Formula; Space group; Case; Method; Sn Mössbauer shift δ (w.r.t. CaSnO3 or SnO2) [mm/s]; Quadrupole splitting ΔE_Q of Sn [mm/s]; Electric field gradient V_zz at Sn [×10²¹ V/m²]; Sn quadrupolar asymmetry parameter η_Q
SnAuCu; I4/mmm, #139; 119Sn nuclear gamma resonance (NGR) spectrum; DFT (r2SCAN); 2.08; 0.63; -7.59; 0.00